Simulation summary

Compound	System	Theory	Size of cubic forces relative to harmonic forces in per cent for classical thermal motion	Percent of heat-carrying phonon scattering due to four-phonon processes	Wave-like tunneling share of κL in percent
X1-Lu2SiO5	temperature: 600 K	r²SCAN	19	13	27